Calculated properties

HSE06 hybrid DFT gives free holes in KNaNdTaO5 (space group P4/nmm) a Seebeck coefficient (1e+18 cm⁻³ doping, 900 K) of 717 μV/K, a Seebeck coefficient (1e+19 cm⁻³ doping, 900 K) of 518 μV/K, a Seebeck coefficient (1e+20 cm⁻³ doping, 900 K) of 322 μV/K and a Seebeck coefficient (1e+21 cm⁻³ doping, 900 K) of 145 μV/K.
HSE06 + SOC predicts that conduction electrons in WNiP2 (space group P63/mmc) has a Seebeck coefficient (1e+21 cm⁻³ doping, 900 K) of -13 μV/K.
HSE06 + SOC predicts that free holes in Na2O (space group Fm-3m) (remark: The holes are so heavy that they may hop rather than move in bands, which the calculation assumes) has a Seebeck coefficient (1e+18 cm⁻³ doping, 900 K) of 995 μV/K, a Seebeck coefficient (1e+19 cm⁻³ doping, 900 K) of 797 μV/K, a Seebeck coefficient (1e+20 cm⁻³ doping, 900 K) of 598 μV/K and a Seebeck coefficient (1e+21 cm⁻³ doping, 900 K) of 400 μV/K.
r2SCAN + SOC gives free holes in Ba2ZnZrS5 (space group Cmc21) (remark: The undoped crystal's own electrons and holes change the coefficient by 10 μV/K or more up to 10¹⁸ per cm³ at 900 K, and the second set's often at heavier doping and lower temperature too. Those values hang on the gap, and on giving electrons and holes the same relaxation time. r2SCAN usually makes a gap too narrow. HSE06 gives these bands a gap of 1.78 eV) a Seebeck coefficient (1e+18 cm⁻³ doping, 900 K) of 675 μV/K, a Seebeck coefficient (1e+19 cm⁻³ doping, 900 K) of 541 μV/K, a Seebeck coefficient (1e+20 cm⁻³ doping, 900 K) of 345 μV/K and a Seebeck coefficient (1e+21 cm⁻³ doping, 900 K) of 165 μV/K.
HSE06 + SOC gives conduction electrons in Sr2Sn(Se4)(OH)6·6H2O (space group P-1) a Seebeck coefficient (1e+18 cm⁻³ doping, 900 K) of -618 μV/K, a Seebeck coefficient (1e+19 cm⁻³ doping, 900 K) of -420 μV/K, a Seebeck coefficient (1e+20 cm⁻³ doping, 900 K) of -224 μV/K and a Seebeck coefficient (1e+21 cm⁻³ doping, 900 K) of -47 μV/K.
r2SCAN + SOC predicts that free holes in ferroelectric LiTaO3 (space group R3c) has a Seebeck coefficient (1e+18 cm⁻³ doping, 900 K) of 901 μV/K, a Seebeck coefficient (1e+19 cm⁻³ doping, 900 K) of 703 μV/K, a Seebeck coefficient (1e+20 cm⁻³ doping, 900 K) of 505 μV/K and a Seebeck coefficient (1e+21 cm⁻³ doping, 900 K) of 309 μV/K.
HSE06 + SOC gives holes in SrMgF4 (space group Cmcm) (remark: The holes are so heavy that they may hop rather than move in bands, which the calculation assumes) a Seebeck coefficient (1e+18 cm⁻³ doping, 900 K) of 900 μV/K, a Seebeck coefficient (1e+19 cm⁻³ doping, 900 K) of 702 μV/K, a Seebeck coefficient (1e+20 cm⁻³ doping, 900 K) of 504 μV/K and a Seebeck coefficient (1e+21 cm⁻³ doping, 900 K) of 305 μV/K.
r2SCAN + SOC predicts that free holes in chalcopyrite LiAlTe2 has a Seebeck coefficient (1e+18 cm⁻³ doping, 900 K) of 681 μV/K, a Seebeck coefficient (1e+19 cm⁻³ doping, 900 K) of 483 μV/K, a Seebeck coefficient (1e+20 cm⁻³ doping, 900 K) of 293 μV/K and a Seebeck coefficient (1e+21 cm⁻³ doping, 900 K) of 129 μV/K.
r2SCAN + SOC gives free holes in YZnGe (space group P63/mmc) (remark: The undoped crystal's own electrons and holes change the coefficient by 10 μV/K or more up to 10²¹ per cm³ at 300 K, up to 10²¹ at 600 K and up to 10²¹ at 900 K, and the second set's often at heavier doping and lower temperature too. Those values, of which some even have their sign reversed, hang on the overlap, and on giving electrons and holes the same relaxation time. r2SCAN can close a real gap. HSE06 gives these bands no gap) a Seebeck coefficient (1e+18 cm⁻³ doping, 900 K) of -17 μV/K, a Seebeck coefficient (1e+19 cm⁻³ doping, 900 K) of -17 μV/K and a Seebeck coefficient (1e+21 cm⁻³ doping, 900 K) of -16 μV/K.
r2SCAN + SOC gives free holes in YBi(BO3)2 (space group R-3) a Seebeck coefficient (1e+18 cm⁻³ doping, 900 K) of 832 μV/K, a Seebeck coefficient (1e+19 cm⁻³ doping, 900 K) of 633 μV/K, a Seebeck coefficient (1e+20 cm⁻³ doping, 900 K) of 435 μV/K and a Seebeck coefficient (1e+21 cm⁻³ doping, 900 K) of 235 μV/K.
HSE06 + SOC gives free holes in BaLaCuSe3 (space group Cmcm) a Seebeck coefficient (1e+18 cm⁻³ doping, 900 K) of 678 μV/K, a Seebeck coefficient (1e+19 cm⁻³ doping, 900 K) of 480 μV/K, a Seebeck coefficient (1e+20 cm⁻³ doping, 900 K) of 286 μV/K and a Seebeck coefficient (1e+21 cm⁻³ doping, 900 K) of 121 μV/K.
HSE06 + SOC predicts that free holes in NaBr·2H2O (space group P21/c) (remark: The holes are so heavy that they may hop rather than move in bands, which the calculation assumes) has a Seebeck coefficient (1e+18 cm⁻³ doping, 900 K) of 833 μV/K, a Seebeck coefficient (1e+19 cm⁻³ doping, 900 K) of 635 μV/K, a Seebeck coefficient (1e+20 cm⁻³ doping, 900 K) of 437 μV/K and a Seebeck coefficient (1e+21 cm⁻³ doping, 900 K) of 239 μV/K.
r2SCAN + SOC gives conduction electrons in Y2SnTe4 (space group C2/m) (remark: The undoped crystal's own electrons and holes change the coefficient by 10 μV/K or more up to 10¹⁸ per cm³ at 600 K and up to 10¹⁹ at 900 K, and the second set's often at heavier doping and lower temperature too. Those values hang on the gap, and on giving electrons and holes the same relaxation time. r2SCAN usually makes a gap too narrow. HSE06 gives these bands a gap of 0.77 eV) a Seebeck coefficient (1e+18 cm⁻³ doping, 900 K) of -203 μV/K, a Seebeck coefficient (1e+19 cm⁻³ doping, 900 K) of -391 μV/K, a Seebeck coefficient (1e+20 cm⁻³ doping, 900 K) of -258 μV/K and a Seebeck coefficient (1e+21 cm⁻³ doping, 900 K) of -90 μV/K.
r2SCAN + SOC gives conduction electrons in Ba2InAsS5 (space group Cmc21) a Seebeck coefficient (1e+18 cm⁻³ doping, 900 K) of -676 μV/K, a Seebeck coefficient (1e+19 cm⁻³ doping, 900 K) of -478 μV/K, a Seebeck coefficient (1e+20 cm⁻³ doping, 900 K) of -280 μV/K and a Seebeck coefficient (1e+21 cm⁻³ doping, 900 K) of -80 μV/K.
HSE06 + SOC gives conduction electrons in KAlAs2O7 (space group P-1) a Seebeck coefficient (1e+18 cm⁻³ doping, 900 K) of -546 μV/K, a Seebeck coefficient (1e+19 cm⁻³ doping, 900 K) of -349 μV/K and a Seebeck coefficient (1e+20 cm⁻³ doping, 900 K) of -166 μV/K.
r2SCAN + SOC predicts that conduction electrons in BaSrGe (space group Pnma) (remark: The undoped crystal's own electrons and holes change the coefficient by 10 μV/K or more up to 10¹⁸ per cm³ at 300 K, up to 10¹⁹ at 600 K and up to 10¹⁹ at 900 K, and the second set's often at heavier doping and lower temperature too. Those values hang on the gap, and on giving electrons and holes the same relaxation time. r2SCAN usually makes a gap too narrow. HSE06 gives these bands a gap of 0.36 eV) has a Seebeck coefficient (1e+18 cm⁻³ doping, 900 K) of -60 μV/K, a Seebeck coefficient (1e+19 cm⁻³ doping, 900 K) of -120 μV/K, a Seebeck coefficient (1e+20 cm⁻³ doping, 900 K) of -136 μV/K and a Seebeck coefficient (1e+21 cm⁻³ doping, 900 K) of -76 μV/K.
HSE06 + SOC gives free holes in TiSnS3 (space group Pnma) a Seebeck coefficient (1e+18 cm⁻³ doping, 900 K) of 262 μV/K, a Seebeck coefficient (1e+19 cm⁻³ doping, 900 K) of 400 μV/K, a Seebeck coefficient (1e+20 cm⁻³ doping, 900 K) of 224 μV/K and a Seebeck coefficient (1e+21 cm⁻³ doping, 900 K) of 65 μV/K.
HSE06 + SOC predicts that conduction electrons in Sr4Al6O12S (space group I-43m) has a Seebeck coefficient (1e+18 cm⁻³ doping, 900 K) of -529 μV/K, a Seebeck coefficient (1e+19 cm⁻³ doping, 900 K) of -332 μV/K and a Seebeck coefficient (1e+20 cm⁻³ doping, 900 K) of -151 μV/K.
r2SCAN + SOC gives holes in columbite-type MgV2O6 (space group Pbcn) a Seebeck coefficient (1e+18 cm⁻³ doping, 900 K) of 806 μV/K, a Seebeck coefficient (1e+19 cm⁻³ doping, 900 K) of 608 μV/K, a Seebeck coefficient (1e+20 cm⁻³ doping, 900 K) of 410 μV/K and a Seebeck coefficient (1e+21 cm⁻³ doping, 900 K) of 216 μV/K.
r2SCAN + SOC predicts that free holes in YAg3Te3 (space group R-3) has a Seebeck coefficient (1e+18 cm⁻³ doping, 900 K) of 580 μV/K, a Seebeck coefficient (1e+19 cm⁻³ doping, 900 K) of 390 μV/K, a Seebeck coefficient (1e+20 cm⁻³ doping, 900 K) of 223 μV/K and a Seebeck coefficient (1e+21 cm⁻³ doping, 900 K) of 85 μV/K.
r2SCAN + SOC gives electrons in Sn2Se3S (space group P-1) (remark: The undoped crystal's own electrons and holes change the coefficient by 10 μV/K or more up to 10¹⁸ per cm³ at 600 K and up to 10¹⁹ at 900 K, and the second set's often at heavier doping and lower temperature too. Those values hang on the gap, and on giving electrons and holes the same relaxation time. r2SCAN usually makes a gap too narrow. HSE06 gives these bands a gap of 1.06 eV) a Seebeck coefficient (1e+18 cm⁻³ doping, 900 K) of -323 μV/K, a Seebeck coefficient (1e+19 cm⁻³ doping, 900 K) of -378 μV/K, a Seebeck coefficient (1e+20 cm⁻³ doping, 900 K) of -221 μV/K and a Seebeck coefficient (1e+21 cm⁻³ doping, 900 K) of -72 μV/K.
r2SCAN + SOC predicts that holes in TiCoBi (space group F-43m) (remark: The undoped crystal's own electrons and holes change the coefficient by 10 μV/K or more up to 10¹⁹ per cm³ at 900 K, and the second set's often at heavier doping and lower temperature too. Those values hang on the gap, and on giving electrons and holes the same relaxation time. HSE06 gives these bands a gap of 1.10 eV) has a Seebeck coefficient (1e+18 cm⁻³ doping, 900 K) of 249 μV/K, a Seebeck coefficient (1e+19 cm⁻³ doping, 900 K) of 596 μV/K, a Seebeck coefficient (1e+20 cm⁻³ doping, 900 K) of 449 μV/K and a Seebeck coefficient (1e+21 cm⁻³ doping, 900 K) of 262 μV/K.
HSE06 + SOC predicts that free holes in Zn3BeS4 (space group R3m) has a Seebeck coefficient (1e+18 cm⁻³ doping, 900 K) of 694 μV/K, a Seebeck coefficient (1e+19 cm⁻³ doping, 900 K) of 496 μV/K, a Seebeck coefficient (1e+20 cm⁻³ doping, 900 K) of 303 μV/K and a Seebeck coefficient (1e+21 cm⁻³ doping, 900 K) of 140 μV/K.
r2SCAN + SOC gives free holes in YScO2Te (space group P21/m) a Seebeck coefficient (1e+18 cm⁻³ doping, 900 K) of 645 μV/K, a Seebeck coefficient (1e+19 cm⁻³ doping, 900 K) of 448 μV/K, a Seebeck coefficient (1e+20 cm⁻³ doping, 900 K) of 252 μV/K and a Seebeck coefficient (1e+21 cm⁻³ doping, 900 K) of 74 μV/K.